First-principles data

DFT-PBEsol run on CsCaSbBr₆ (P312) finished: minimum optical phonon frequency ω_min at the Γ point (imaginary modes negative) = 19.07 cm-1, mean high-frequency relative permittivity = 3.297, n∞ (orientational average) = 1.816, birefringence Δn (ne − no) = -0.152
hybrid DFT (HSE06) run on ScGe (Cmcm) finished: minimum optical phonon frequency ω_min at the Γ point (imaginary modes negative) = 115.8 cm-1
hybrid DFT (HSE06) run on CoNi₂Ga₃ (P4/mmm), external pressure of 2 GPa finished: minimum optical phonon frequency ω_min at the Γ point (imaginary modes negative) = 107.8 cm-1
r2SCAN+D3(BJ)-ATM run on Rb₂CuAgZn₂Se₄ (C2/m) finished: minimum optical phonon frequency ω_min at the Γ point (imaginary modes negative) = 17.68 cm-1, mean high-frequency relative permittivity = 5.109, n∞ (orientational average) = 2.260
DFT-PBEsol run on TiRh2Sn (I4/mmm) finished: minimum optical phonon frequency ω_min at the Γ point (imaginary modes negative) = 126.1 cm-1, phonon contribution to the basal-plane electrical resistivity at 300 K = 111.5 μΩ cm, ρph(300 K) along c = 19.12 μΩ cm, λ = 0.308, electron MFP at 300 K = 7.588 nm
SevenNet-0 (machine-learned potential) run on C15 NbCo₂ (Fd-3m) finished: minimum optical phonon frequency ω_min at the Γ point (imaginary modes negative) = 53.82 cm-1
r2SCAN+D3(BJ) run on Sb₂S₃ (Pmn2₁) finished: minimum optical phonon frequency ω_min at the Γ point (imaginary modes negative) = 33.82 cm-1
DFT-PBEsol run on Al₃AsSb₂ (I-4m2), uniaxial strain ∥ [001]: -3% finished: minimum optical phonon frequency ω_min at the Γ point (imaginary modes negative) = 57.82 cm-1, orientation-averaged phonon thermal conductivity at 300 K = 26.88 W/(m·K), 300 K lattice thermal conductivity (LTC) transverse to the c axis = 30.00 W/(m·K), orientation-averaged phonon thermal conductivity at 300 K for isotopically pure material = 27.32 W/(m·K)
PET-OMat-S (machine-learned potential) run on Ge3SSeTe (Cm) finished: minimum optical phonon frequency ω_min at the Γ point (imaginary modes negative) = 62.54 cm-1, orientation-averaged phonon thermal conductivity at 300 K = 1.437 W/(m·K), orientation-averaged phonon thermal conductivity at 300 K for isotopically pure material = 1.451 W/(m·K)
PET-OMat-S (machine-learned potential) run on Ag₃CuS₂ (R-3m) finished: minimum optical phonon frequency ω_min at the Γ point (imaginary modes negative) = 26.64 cm-1
rVV10 run on At₂Br (C2) finished: minimum optical phonon frequency ω_min at the Γ point (imaginary modes negative) = 16.63 cm-1
DFT-PBEsol run on InTe (Fm-3m), applied [001]–[110] shear of +3% finished: minimum optical phonon frequency ω_min at the Γ point (imaginary modes negative) = 88.63 cm-1
PET-MAD-S 1.6 (machine-learned potential) run on Hf2MoC2N (Imm2) finished: minimum optical phonon frequency ω_min at the Γ point (imaginary modes negative) = 110.4 cm-1
DFT (r2SCAN) run on MgTiSe₃ (R-3) finished: minimum optical phonon frequency ω_min at the Γ point (imaginary modes negative) = 66.11 cm-1
DFT (LDA) run on SnS2 (Fd-3m), -2.4% uniaxial strain along [001] finished: minimum optical phonon frequency ω_min at the Γ point (imaginary modes negative) = 57.94 cm-1
PET-OMat-S (machine-learned potential) run on Cs₂Al₂P₂S (C2/m) finished: minimum optical phonon frequency ω_min at the Γ point (imaginary modes negative) = 42.70 cm-1
DFT-PBEsol run on D022 VAl3 (I4/mmm), +1.6% uniaxial strain along [100], other dimensions held finished: minimum optical phonon frequency ω_min at the Γ point (imaginary modes negative) = 217.1 cm-1
HSEsol run on LuZr₃In₂ (P-3m1), constrained to the HfZr₃In₂ lattice finished: minimum optical phonon frequency ω_min at the Γ point (imaginary modes negative) = 77.41 cm-1
PET-MAD-S 1.6 (machine-learned potential) run on NaLiHgF₆ (P312) finished: minimum optical phonon frequency ω_min at the Γ point (imaginary modes negative) = 108.7 cm-1
DFT-PBEsol run on Nb₂C (P-3m1) finished: minimum optical phonon frequency ω_min at the Γ point (imaginary modes negative) = 156.2 cm-1
MACE-MPA-0 (machine-learned potential) run on CoAlGe (P4/nmm) finished: minimum optical phonon frequency ω_min at the Γ point (imaginary modes negative) = 138.0 cm-1
PET-MAD-S 1.6 (machine-learned potential) run on Ga₃BP₄ (Pmm2) finished: minimum optical phonon frequency ω_min at the Γ point (imaginary modes negative) = 101.3 cm-1, orientation-averaged phonon thermal conductivity at 300 K = 39.31 W/(m·K), orientation-averaged phonon thermal conductivity at 300 K for isotopically pure material = 41.14 W/(m·K)
DFT-PBEsol run on Fe₂Bi₂O₇ (C2/m) finished: minimum optical phonon frequency ω_min at the Γ point (imaginary modes negative) = 67.50 cm-1
MACE-MPA-0+D3(BJ) (machine-learned potential) run on AlAsSiS (P3m1) finished: minimum optical phonon frequency ω_min at the Γ point (imaginary modes negative) = 76.51 cm-1
DFT-PBEsol run on MgTa₂Se₆ (Imm2) finished: minimum optical phonon frequency ω_min at the Γ point (imaginary modes negative) = -40.63 cm-1
DFT (r2SCAN) run on HgTe (P3221), +2% biaxial strain in the (11-20) plane, other dimensions held finished: minimum optical phonon frequency ω_min at the Γ point (imaginary modes negative) = 20.51 cm-1
PET-OMat-S (machine-learned potential) run on ZnGeN₂ (R-3m) finished: minimum optical phonon frequency ω_min at the Γ point (imaginary modes negative) = 86.34 cm-1, orientation-averaged phonon thermal conductivity at 300 K = 4.731 W/(m·K), 300 K lattice thermal conductivity (LTC) transverse to the c axis = 5.393 W/(m·K), lattice thermal conductivity in the c direction at 300 K = 3.406 W/(m·K), orientation-averaged phonon thermal conductivity at 300 K for isotopically pure material = 4.786 W/(m·K)
DFT-PBEsol run on MoMnIrGe (F-43m) (remark: doubtful) finished: minimum optical phonon frequency ω_min at the Γ point (imaginary modes negative) = 172.7 cm-1
PET-OMAD-S+D3(BJ) (machine-learned potential) run on Ba₄MgTe₅ (R-3m) finished: minimum optical phonon frequency ω_min at the Γ point (imaginary modes negative) = 36.63 cm-1
r2SCAN+D3(BJ) run on CFN (Pmmn), external pressure of 1.5 GPa finished: minimum optical phonon frequency ω_min at the Γ point (imaginary modes negative) = 46.37 cm-1
DFT-PBEsol run on Ag₂ZnBr₄ (I-4) finished: minimum optical phonon frequency ω_min at the Γ point (imaginary modes negative) = 24.86 cm-1, mean high-frequency relative permittivity = 4.267, n∞ (orientational average) = 2.066, birefringence Δn (ne − no) = -0.031
PET-MAD-S 1.6 (machine-learned potential) run on Ta₂RuAlN₂ (P4/nmm) finished: minimum optical phonon frequency ω_min at the Γ point (imaginary modes negative) = -35.28 cm-1